Simulation summary

Formula  Space group  Functional  Result
Mg5Pd10Si16  F-43m  DFT-r2SCAN  heat capacity C_v at 50 K 136 J/(mol K); heat capacity C_v at 100 K 375 J/(mol K); heat capacity C_v at 200 K 608 J/(mol K); heat capacity C_v at 298 K 688 J/(mol K); heat capacity C_v at 600 K 750 J/(mol K); heat capacity C_v at 1000 K 766 J/(mol K)
ScGe3  Cmcm  DFT-r2SCAN  vibrational entropy at 50 K 11.2 J/(mol K); vibrational entropy at 100 K 43.2 J/(mol K); vibrational entropy at 200 K 97.6 J/(mol K); vibrational entropy at 298 K 134.0 J/(mol K); vibrational entropy at 600 K 202.0 J/(mol K); vibrational entropy at 1000 K 252.4 J/(mol K)
Ti6CrRh5  Cmmm  DFT-r2SCAN  distance to the convex hull 11 meV atom⁻¹; atomization energy per atom 5.60 eV atom⁻¹; electronic DOS g(E_F) 0.88 per eV per atom; unrenormalised electronic heat capacity coefficient 24.8 mJ/(mol K²); crystal density 8.16 g/cm^3
ZrV2WN2  I-4m2  PBEsol+DMFT  Sommerfeld coefficient 9.288 mJ/(mol K²)